Calculated properties

crystal & space group & method & result \\
\hline
CdAlSbS & Pmn2₁, orthorhombic & r²SCAN+rVV10 & volume of the unit cell 214.4 Å³; number of formula units Z 2; volume per atom 26.80 Å³ \\
Na₂ScO₆Br & R-3, rhombohedral & DFT-PBEsol & conventional cell volume (hexagonal axes, Z = 3) 328.3 Å³ \\
Na₃Lu₅Au₂O₁₀ & R-3m, rhombohedral & DFT (r2SCAN) & cell volume (hexagonal axes, Z = 3) 841.8 Å³ \\
Ti₂TaAl₉ & Fmmm, orthorhombic & PET-OMat-S (machine-learned potential) & unit cell volume 762.3 Å³; number of atoms in the cell 48; volume per atom 15.88 Å³ \\